[r²SCAN with HSE06 band edges] beta-Si3N4, vacant Si site, in the growth limit that most favours this defect: formation energy with the Fermi level at midgap = 7.28 eV
[r²SCAN+U] monoclinic CaBiMnO5 (P21/c, #14): absolute local spin moment on Mn including SOC = 1.54 μB, net spin moment μ_S from a spin-orbit calculation = 2.00 μB per formula unit